First-principles data

[r²SCAN] orthorhombic NbVB4 [Immm]: total spin moment = 0.00 μB per formula unit
[r²SCAN] tetragonal Zr4CoZn [P4/mcc]: net magnetic moment = 0.53 μB/formula unit
[r²SCAN] tetragonal In2AlSb3 [I-4m2]: total magnetic moment per formula unit = 0.00 μB
[r²SCAN] CsLuScThTe2 [P4mm]: magnetic moment per formula unit = 0.00 μB
[GGA-PBE] trigonal IrCo2 [P-3m1] (remark: other calculations of this phase find no net moment): M_tot per f.u. = 3.59 μB
[GGA-PBEsol] cubic gadolinium hexaboride [Pm-3m] (remark: other calculations of this phase find no net moment): total magnetic moment = 6.77 μB per formula unit
[r²SCAN] tetragonal gallium antimonate [I41md]: total spin moment = 0.00 μB/formula unit
[r²SCAN] ZrAl3-type Pd3In [I4/mmm]: net magnetic moment = 0.00 μB per formula unit
[r²SCAN] hexagonal TaGeSi [P6122]: total magnetic moment = 0.00 μB/formula unit
[r²SCAN] monoclinic SrLa7Ni4Se8S8 [Cm]: magnetic moment = 0.01 μB per formula unit
[GGA-PBE] D019 Fe3Sn: M_tot per f.u. = 6.90 μB
[r²SCAN] monoclinic tribarium tungstate [P21/c]: net magnetic moment = 0.00 μB/formula unit
[r²SCAN] rhombohedral indium(III) fluoride [R-3c]: total magnetic moment = 0.00 μB per formula unit
[r²SCAN] orthorhombic Hf24VGe15 [Imm2]: total magnetic moment = 1.61 μB/formula unit
[r2SCAN+rVV10] trigonal Mn3(P2S6)S [P3m1]: total spin moment = 0.00 μB/formula unit
[HSE] MgZnO2 [Pna21]: magnetic moment per formula unit = 0.00 μB
[HSE06+D3] tetragonal hafnium silicon telluride [P4/nmm]: net magnetisation = 0.00 μB per formula unit
[HSE] orthorhombic bismuth orthoniobate [Pnna]: magnetic moment per formula unit = 0.00 μB
[r²SCAN] rhombohedral Ti5Al2C3 [R-3m]: total magnetic moment = 0.00 μB/formula unit
[r2SCAN+rVV10] monoclinic KBICl3 [P21]: net magnetic moment = 0.00 μB per formula unit
[r²SCAN] Ca5Si2N6 [Cm]: magnetic moment per formula unit = 0.00 μB
[r²SCAN] monoclinic Li2Cd2O3 [C2/m]: total magnetic moment = 0.00 μB/formula unit
[r²SCAN] orthorhombic CoGeAs [Pmn21] (remark: the magnetic order is undecided): net moment = 0.2 μB/formula unit
[r²SCAN] trigonal Ag3Mg2AsO6 [P3112]: magnetic moment per formula unit = 0.00 μB
[BLYP] cubic Ca6VO8 [Fm-3m] (remark: other calculations of this phase find no net moment): magnetic moment per formula unit = 1.00 μB
[r²SCAN] cubic Mn28Ni [I-43m]: total spin moment = 0.00 μB/formula unit
[r2SCAN+rVV10] orthorhombic CaCu3O4 [Cmmm]: net magnetisation = 0.00 μB per formula unit
[r²SCAN] orthorhombic TaMo2C2 [Pbcn]: magnetic moment = 0.00 μB per formula unit
[r²SCAN] hexagonal Sc5Si3 [P63/mcm]: net moment per formula unit = 0.00 μB
[r²SCAN] rhombohedral Mn2Co4AlSn [R-3m]: net magnetic moment = 9.43 μB per formula unit
[LDA] Rb2CuNiCl6 [P-3m1] (remark: another spin order may be lower): net magnetic moment = 2.04 μB per formula unit
[r2SCAN+rVV10] rhombohedral Ag8BiTe6 [R-3]: total magnetic moment = 0.00 μB per formula unit